{"formula": "CsLuW2O8", "sg": "P2/c", "xc": "r2SCAN meta-GGA", "formation energy from the elements [eV atom⁻¹]": -2.74}
{"formula": "Fe2Co2Pd4As3P", "sg": "Fmm2", "case": "+1.2% shear strain between [010] and [001]", "xc": "r2SCAN meta-GGA", "mean nearest-neighbour (NN) spacing [Å]": 2.280, "min. P–1NN distance [Å]": 2.179, "largest P–ligand distance in the first coordination shell [Å]": 2.316}
{"formula": "Mg6ZrO8", "sg": "No. 225", "case": "substitutional Cl on the O site, lattice site 24e (0.24, 0, 0), growth environment where the defect forms most readily", "xc": "r2SCAN with HSE06 band edges", "remark": "further charges may be stable; The perfect crystal gains by a distortion that a defect or a carrier set off in another calculation, so it is probably unstable at 0 K, and these numbers are for the undistorted form", "E_f(q = +1, E_F = E_VBM) [eV]": -2.83, "E_f(q = 0, E_F = E_VBM) [eV]": 1.71}
{"formula": "SrRh2Zn2", "sg": "I4/mmm", "xc": "r2SCAN meta-GGA", "density of states at the Fermi energy [per eV per atom]": 0.54}
{"formula": "HoCrB4", "sg": "No. 55", "xc": "HSE06 hybrid DFT", "mean atomic volume [Å^3/atom]": 9.7}
{"formula": "Cu2ZnSnS2Te2", "sg": "No. 42", "xc": "MACE-MPA-0 (machine-learned potential)", "mean atomic volume [Å^3/atom]": 24.8}
{"formula": "Ir4Ni", "sg": "No. 166", "case": "-3% equibiaxial strain in (0001)", "xc": "DFT (PBEsol)", "frequency of the lowest Γ-point optical mode (negative values denote imaginary frequencies) [cm-1]": 67.81}
{"formula": "NiPd2Cd", "sg": "No. 123", "case": "(212) facet", "xc": "DFT (PBEsol)", "surface energy [J/m²]": 1.56}